DFT results

Sn2AgAu2 [P3m1]
functional: PET-OMat-S (machine-learned potential)
lowest zone-center optical phonon frequency (negative if imaginary): 27.56 1/cm

NbTaN2 [Imm2]
functional: PET-MAD-S 1.6 (machine-learned potential)
lowest zone-center optical phonon frequency (negative if imaginary): 210.9 1/cm

YInGa2N4 [I-4], -3.6% biaxial strain in the (001) plane
functional: r2SCAN meta-GGA
lowest zone-center optical phonon frequency (negative if imaginary): 139.3 1/cm
relative permittivity εr (electronic contribution, averaged over directions): 6.279
n∞ (orientational average): 2.506
birefringence (ne − no): -0.008

Mg2Ca2AsS2Cl [Imm2]
functional: DFT (PBEsol)
lowest zone-center optical phonon frequency (negative if imaginary): -52.06 1/cm
relative permittivity εr (electronic contribution, averaged over directions): 6.182
n∞ (orientational average): 2.486

Ni2Ti2GeSi [P4mm]
functional: MACE-MPA-0 (machine-learned potential)
lowest zone-center optical phonon frequency (negative if imaginary): 137.6 1/cm

RhKCs2H6 [Fm-3m]
functional: HSE06 hybrid DFT
lowest zone-center optical phonon frequency (negative if imaginary): 67.10 1/cm

SiGeN2O [P1], +1.5% biaxial strain in the (001) plane
functional: r2SCAN meta-GGA
lowest zone-center optical phonon frequency (negative if imaginary): 150.8 1/cm

wurtz-stannite copper zinc silicon sulfide, -0.75% biaxial strain in the (001) plane
functional: r2SCAN meta-GGA
lowest zone-center optical phonon frequency (negative if imaginary): 65.90 1/cm
relative permittivity εr (electronic contribution, averaged over directions): 6.722
n∞ (orientational average): 2.593

silver gallium telluride [I-42d]
functional: HSE06 hybrid DFT
lowest zone-center optical phonon frequency (negative if imaginary): 33.20 1/cm

Hf6CO2 [P-31m]
functional: DFT (PBEsol)
lowest zone-center optical phonon frequency (negative if imaginary): 88.79 1/cm
phonon-induced electrical resistivity parallel to the basal plane at room temperature: 113.9 μΩ-cm
e-ph resistivity at room temperature (I ∥ c): 119.7 μΩ-cm
electron-phonon coupling constant λ: 0.764
electron mean free path λ (300 K): 1.867 nm

KClF6 [R-3], +0.75% uniaxial strain along [11-20]
functional: DFT (PBEsol)
lowest zone-center optical phonon frequency (negative if imaginary): 36.82 1/cm
relative permittivity εr (electronic contribution, averaged over directions): 2.441
n∞ (orientational average): 1.562

MgHg3Te4 [P-43m]
functional: DFT (PBEsol)
lowest zone-center optical phonon frequency (negative if imaginary): 17.77 1/cm

K2NaP [Fm-3m]
functional: DFT (PBEsol)
lowest zone-center optical phonon frequency (negative if imaginary): 28.14 1/cm

CuLaY [Cmcm]
functional: DFT (PBEsol)
lowest zone-center optical phonon frequency (negative if imaginary): 56.10 1/cm

RuIr4 [R-3m]
functional: SevenNet-l3i5 (machine-learned potential)
lowest zone-center optical phonon frequency (negative if imaginary): 57.64 1/cm

TlLi3 [Fm-3m], +1% biaxial strain in the (111) plane, other dimensions held
functional: HSE06 hybrid DFT
lowest zone-center optical phonon frequency (negative if imaginary): 176.5 1/cm

Ca2Rh2Hg [Immm]
functional: HSE06 hybrid DFT
lowest zone-center optical phonon frequency (negative if imaginary): 79.83 1/cm

Nb4AsP3 [C2], +0.75% biaxial strain in the (001) plane
functional: PET-OMat-S (machine-learned potential)
lowest zone-center optical phonon frequency (negative if imaginary): 142.9 1/cm

KCdCO3H [P-6m2]
functional: SevenNet-l3i5+D3(BJ) (machine-learned potential)
lowest zone-center optical phonon frequency (negative if imaginary): -162.0 1/cm

PdCo3Ni2 [P-6m2], -1% biaxial strain in the (11-20) plane
functional: DFT (PBEsol)
lowest zone-center optical phonon frequency (negative if imaginary): 74.38 1/cm

Zn3HgSe3Te [P3m1]
functional: DFT (PBEsol)
lowest zone-center optical phonon frequency (negative if imaginary): 19.47 1/cm

WAlO4 [Cmmm], +2% biaxial strain in the (001) plane
functional: r2SCAN meta-GGA
lowest zone-center optical phonon frequency (negative if imaginary): 180.4 1/cm

Ga3CuIn2O6 [C2/m], +3% biaxial strain in the (001) plane
functional: MACE-MPA-0 (machine-learned potential)
lowest zone-center optical phonon frequency (negative if imaginary): 36.67 1/cm

Ti2Ge [P6_3/mmc]
functional: r2SCAN meta-GGA
lowest zone-center optical phonon frequency (negative if imaginary): 129.9 1/cm